When a configurationally random alloy of Sr4Ir0.75Pd0.25O6 (R-3c) is calculated with r²SCAN, the formation energy from the elements is -2.5 eV/atom.